Simulation summary

Task: estimate the r2SCAN+U result for LTO La₂NiO₄.
Answer: distance to the next valence band of its spin 0.61 eV

Q: What does r2SCAN+rVV10 give for BaAuGeTe₃ (P2₁/m, #11)?
A: The electrons per atom (filled shells, Ba 5p) is 6.0, the band centre from the Fermi level (filled shells, Ba 5p) is -13.43 eV, the electrons per atom (filled shells, Au 5d) is 9.7, the band centre from the Fermi level (filled shells, Au 5d) is -4.31 eV, the electrons per atom (filled shells, Ge 4s) is 1.8 and the band centre from the Fermi level (filled shells, Ge 4s) is -7.25 eV.

Task: estimate the r2SCAN result for Ba₃Sc₂H₂O₅ (I4/mmm, #139).
Answer: energy above hull 0.0 meV/atom, cohesive energy 5.55 eV/atom and density 4.97 g/cm³

Q: What does HISS give for CaRuPb₂O₆ (R3, #146) (R3 order with 43% unlike pairs) (remark: doubtful)?
A: The calculated band gap is 0.4 eV.